With r2SCAN+rVV10, we obtain for rhombohedral TiCoZnSb2 [No. 160] a cell volume per atom of 19.1 Å^3/atom.